Calculated properties

Calculations on Ti2W2C3 in C2/m, #12 with DFT (r2SCAN) yield an rms electron velocity at the Fermi level of 4.75 10⁵ m/s, a ħω_p,a of 3.64 eV, a plasma frequency for light polarized along b of 4.53 eV and a c-axis plasma energy ħω_p of 3.89 eV.